First-principles data

We ran r²SCAN on the (210) surface of luzonite-type InGa3As4 and found that its γ_surf is 0.86 J/m^2. When AgGa3Al2 [C2/m, #12] is calculated with r²SCAN, the Im ε_inter at ħω = 3 eV is 8.1 and the Im ε_inter at ħω = 5 eV is 1.9. We ran PBEsol on Cr substituting for Cu in Cu2CdSnTe4 [I-42m] (1 in 8) (remark: doubtful: the moment doesn't fit the electron count, so bands are partly filled on this k-mesh) and found that its net spin magnetisation per cell is 4.618 μ_B and its maximum atom-resolved spin moment is 3.738 μ_B. When KNiRuCl6 [P312] is calculated with r2SCAN+U+rVV10 shifted to the HSE06 gap, the long-wavelength refractive index is 1.87, the ε_inf is 3.50, the real refractive index (589 nm) is 1.97, the long-wavelength Δn is 0.101, the optical anisotropy Δn (589 nm) is 0.181 and the E_onset (direct absorption, α = 1/μm) is 2.21 eV. We ran r²SCAN on Ba2CuIrO6 [I4/m, #87] and found that its pressure derivative of the band gap is -3.4 meV/GPa, its calculated bandgap volume deformation potential αV is 0.38 eV, its calculated dE_g^dir/d ln V is 0.09 eV, its volume scaling exponent of the magnetic moment is -0.14 and its K is 112 GPa. When ZnHfN2 [Pm, #6] is calculated with r²SCAN, the total magnetic moment per atom is 0.00 μB/atom. When MnFe4Ni15 [P4/mmm] is calculated with MEAM (force field) (remark: without LO-TO splitting), the highest Γ-point phonon frequency is 307 cm⁻¹. We ran r²SCAN on Cs2Pt(IO3)6 [R-3, #148] and found that its stiffness coefficient c11 is 58.0 GPa, its stiffness coefficient c12 is 21.4 GPa, its stiffness coefficient c13 is 9.7 GPa, its stiffness coefficient c33 is 46.0 GPa, its stiffness coefficient c44 is 18.2 GPa and its stiffness coefficient c14 is -4.4 GPa. We ran r²SCAN on Zn5SeS4 [P3m1, #156] (300 K) and found that its grain-interior phonon thermal conductivity parallel to a at 100 nm grain size is 7.7 W/(m·K), its κL along b in a single 100 nm grain is 7.7 W/(m·K) and its lattice thermal conductivity along the c axis within a single 100 nm grain is 3.8 W/(m·K). We ran PET-OMAD-S (machine-learned potential) on Na2CsNbO4 [I-42m, #121] ((001) in-plane biaxial strain of -3%) and found that its mean atomic volume is 17.4 Å3/atom. When NaAg2InF6 [P21/c, #14] is calculated with r²SCAN, the occupation n_2p per F atom is 5.6 and the centroid of the occupied F 2p PDOS (E_VBM = 0) is -3.53 eV. We ran HISS on Ni2CuAl3 [Cmmm, #65] and found that its minimum optical phonon frequency ω_min at the Γ point (imaginary modes negative) is 85.29 cm⁻¹. When Cd substituting for Ga (site 2 of 2) in MgZrGa6 [P4/mmm] (1 in 24) is calculated with r²SCAN, the lattice parameter a is 5.862 angstrom, the c is 4.043 angstrom, the doped-site bond distance d_avg, averaged over the 12 nearest neighbours is 2.943 angstrom and the volumetric strain based on volume per atom is 0.871 %. We ran r2SCAN+D3(BJ) on Cu3BiSe4 [I-42m] and found that its ΔEf is -0.20 eV per atom. We ran r2SCAN+rVV10 on CuZnCl4 [P-1] and found that its mdh* is 4.7 mₑ, its VB effective density of states at 300 K is 2.6e+20 per cm³ and its spacing between the uppermost valence band and the next one of like spin is 0.14 eV. When NaAlSiB2O7 [P3, #143] is calculated with a learned potential, on a structure that the potential relaxed and DFT didn't, the equilibrium volume V0 from ML force field relaxation only (no DFT relaxation) is 12.83 Å3/atom, the formation energy from a machine-learning potential on its own relaxed structure without DFT relaxation is -2.852 eV per atom and the ML-potential decomposition energy (negative if stable, structure relaxed by the potential and not by DFT) is 125 meV per atom. We ran r²SCAN on L21 Mn2TiSi and found that its calculated bandgap energy is 0.00 eV. When Y4Ni3Al [Pmm2] is calculated with r²SCAN, the B0 is 73 GPa. When MnFeBr6 [C2/c] is calculated with r2SCAN+U+rVV10, the largest sphere-integrated spin magnetic moment is 4.01 μ_B. When LaYPdAg [F-43m, #216] is calculated with r²SCAN, the reflectance at a wavelength of 450 nm is 37 %, the reflectance at a wavelength of 550 nm is 45 %, the reflectance at a wavelength of 633 nm is 42 % and the reflectance at a wavelength of 650 nm is 40 %. When LaRuZn2 [C2/c] is calculated with r²SCAN, the optical absorption per unit volume of a small spherical particle in water between 400 and 700 nm is 14 μm²/μm³ and the optical absorption per unit volume of a small spherical particle in water between 700 and 1350 nm is 3.7 μm²/μm³. When hole transport in In2AlAs3 [I-4m2, #119] is calculated with r2SCAN + spin-orbit coupling (remark: The undoped crystal's own electrons and holes change the coefficient by 10 μV/K or more up to 10¹⁸ per cm³ at 900 K, and the second set's often at heavier doping and lower temperature too. Those values hang on the gap, and on giving electrons and holes the same relaxation time. r2SCAN usually makes a gap too narrow. HSE06 gives these bands a gap of 1.03 eV), the thermopower at 600 K for a doping level of 1e+18 cm⁻³ is 554 μV K⁻¹, the thermopower at 600 K for a doping level of 1e+19 cm⁻³ is 361 μV K⁻¹, the thermopower at 600 K for a doping level of 1e+20 cm⁻³ is 193 μV K⁻¹ and the thermopower at 600 K for a doping level of 1e+21 cm⁻³ is 81 μV K⁻¹. When mobile electrons in BeGeAsP [Cc, #9] is calculated with HSE06 + spin-orbit coupling, the largest ratio of power factor to scattering time at 300 K with a thermopower of at least 100 μV/K in magnitude is 5.3 ×10¹⁰ W/(m K² s) and the largest ratio of power factor to scattering time at 600 K with a thermopower of at least 100 μV/K in magnitude is 22 ×10¹⁰ W/(m K² s). When CuSeF [C2/m, #12] is calculated with r2SCAN+rVV10, the principal component of the electric field gradient at the copper site is -2.83 ×10²¹ V/m², the ηQ(Cu) is 0.53, the absolute value of the nuclear quadrupole coupling constant of copper is 15.1 MHz, the maximum copper nuclear quadrupole resonance (NQR) frequency is 7.88 MHz, the principal component of the electric field gradient at the selenium site is 33.1 ×10²¹ V/m² and the ηQ(Se) is 0.74. When GaOF [P41212, #92] is calculated with r2SCAN shifted to the HSE06 gap, the long-wavelength refractive index is 1.66, the ε_inf is 2.75, the real refractive index (589 nm) is 1.67, the long-wavelength Δn is 0.048, the optical anisotropy Δn (589 nm) is 0.049 and the Vd is 60. When Mg3WO6 [R3, #146] is calculated with optB88-vdW, the calculated minimum direct energy gap is 3.331 eV. We ran r²SCAN on β-magnesium molybdate and found that its vibrational free energy at 50 K is 74 meV per atom, its vibrational free energy at 100 K is 72 meV per atom, its vibrational free energy at 200 K is 63 meV per atom, its vibrational free energy at 298 K is 46 meV per atom, its vibrational free energy at 600 K is -39 meV per atom and its vibrational free energy at 1000 K is -207 meV per atom. We ran r²SCAN on BaCa4Cu2N4 [P4/ncc] and found that its effective mass of electrons in the (001) plane is 0.81 mₑ and its electron effective mass along the c axis is 0.82 mₑ. When Bi4STe5 [Cm, #8] (+2.25% shear deformation between [010] and [001]) is calculated with HSE06+D3(BJ), the calculated minimum direct energy gap is 0.866 eV. When Pd6SiSb2 [P-62m, #189] is calculated with r²SCAN, the width of the hyperbolic region is 0.00 eV and the average interband ε₂ between 800 and 2500 nm is 32. When L10 CrPt [P4/mmm, #123] is calculated with r²SCAN, the optical absorption per unit volume of a small spherical particle in water between 400 and 700 nm is 7.5 μm²/μm³ and the optical absorption per unit volume of a small spherical particle in water between 700 and 1350 nm is 4.4 μm²/μm³. When RbSrCrCl6 [P-31c] is calculated with r2SCAN+U+rVV10, the average electron effective mass is 28.00 mₑ.